BaSr2WO6 (C2/m) / r²SCAN (remark: doubtful: the cell and its end members may not have kept one structure) / E_mix (ref. Ba3WO6 and Sr3WO6, both C2/m): 61.59 meV/atom